crystal	space group	theory	remark	result
erbium orthoaluminate (ErAlO$_3$)	No. 194	DFT-r2SCAN	-	unit cell volume (Z = 2) 114.6 Å³
tantalum monophosphide (TaP)	No. 109	DFT-r2SCAN	-	cell volume (8 atoms) 125.9 Å³; volume per atom 15.73 Å³
HfO$_6$SnZn$_2$	No. 146	DFT-PBEsol	-	unit cell volume (hexagonal axes) 342.7 Å³; number of formula units Z 3
AgTa$_2$W$_2$	No. 139	LAK	doubtful: it relaxed to a cell whose proportions differ from the given one's by over 8%	unit cell volume (10 atoms) 178.3 Å³
Al$_2$NbRu	No. 119	DFT-PBEsol	-	unit-cell volume (Z = 2) 119.6 Å³; volume per atom 14.95 Å³
CoCu$_4$Pd	No. 47	DFT-PBEsol	-	unit cell volume 70.84 Å³; number of formula units Z 1
AlBGaInN$_4$	No. 82	PET-OMAD-S (machine-learned potential)	-	cell volume V (16 atoms) 166.2 Å³; volume per atom 10.39 Å³
hcp ruthenium metal	No. 194	DFT-PBEsol	-	unit cell volume (2 atoms) 26.64 Å³; volume per atom 13.32 Å³
Ni$_2$TaTe$_2$	No. 62	DFT-PBE	-	volume of the unit cell 439.6 Å³; number of formula units Z 4
BiIn$_6$Sb$_2$SeTe$_2$	No. 12	GAM	-	cell volume 787.2 Å³; number of formula units Z 2
Ga$_4$MgYb	No. 187	DFT-r2SCAN	-	unit-cell volume 113.7 Å³; number of atoms in the cell 6
Ga$_5$La$_3$Ni	No. 189	DFT-PBEsol	-	conventional cell volume 191.3 Å³; number of atoms in the cell 9
Al$_2$RuZr	No. 216	PET-OMAD-S (machine-learned potential)	-	unit-cell volume (Z = 4) 253.0 Å³
F$_6$NeS	No. 63	r2SCAN+rVV10	-	cell volume V (Z = 4) 418.6 Å³; volume per atom 13.08 Å³
Al3N2P	I-4m2	r2SCAN+D3(BJ)	-	volume of the unit cell 156.4 Å³; number of atoms in the cell 12; volume per atom 13.03 Å³
face-centered cubic platinum	-	PBE+D3	-	conventional cell volume 60.64 Å³; number of atoms in the cell 4